formula	symmetry	method	remark	result
CuAgBiO₄	P1̄, no. 2	DFT (PBEsol)	-	unit cell volume 172.2 Å³; number of formula units Z 2
Na₂InBi	Fm3̄m, no. 225	r²SCAN+rVV10	-	volume of the conventional unit cell (16 atoms) 429.9 Å³
LaBiO₂Te	I4mm, no. 107	r²SCAN+rVV10	-	volume of the unit cell 209.8 Å³; number of atoms in the cell 10
Ta₂MoSi₆	C222, no. 21	r2SCAN meta-GGA	-	unit-cell volume (Z = 2) 252.9 Å³; volume per atom 14.05 Å³
BaHgAsH	P4/nmm, no. 129	DFT (PBEsol)	-	unit cell volume 172.9 Å³; number of atoms in the cell 8
Tl3La2AcTe6	C2/m	r²SCAN+rVV10	-	volume of the conventional unit cell (24 atoms) 915.1 Å³; volume per atom 38.13 Å³
titanium(IV) oxide-II	Pbcn, no. 60	vdW-DF-cx	-	unit cell volume (12 atoms) 122.5 Å³
Ni₂(TeO₃)F₂	Pnma, no. 62	r²SCAN+U	-	cell volume V 386.2 Å³; number of formula units Z 4; volume per atom 12.07 Å³
Cs₂NaAlF₆	Fm3̄m, no. 225	DFT (PBEsol)	-	unit-cell volume (40 atoms) 630.1 Å³
tricalcium diphosphide (Ca₃P₂)	P6₃/mmc, no. 194	r2SCAN meta-GGA	-	cell volume 307.6 Å³; number of atoms in the cell 10; volume per atom 30.76 Å³
MoTi₂SiC₄	P3m1, no. 156	r²SCAN+rVV10	-	unit cell volume (Z = 1) 98.03 Å³
InScSe₃	P6₃/mmc, no. 194	PET-OMat-S (machine-learned potential)	-	unit cell volume 273.8 Å³; number of atoms in the cell 10
SrCuSb	F4̄3m, no. 216	PBE+D3	-	cell volume (12 atoms) 302.2 Å³
double perovskite caesium sodium bismuth chloride	-	HSE06 hybrid DFT	-	unit cell volume (40 atoms) 1325 Å³
MgIrRuFeC	Pmmm, no. 47	HSE06 hybrid DFT	not the ground state	cell volume V 64.45 Å³; number of formula units Z 1
Mo₂B₃	P6₃/mmc, no. 194	r2SCAN meta-GGA	-	unit cell volume 102.5 Å³; number of formula units Z 2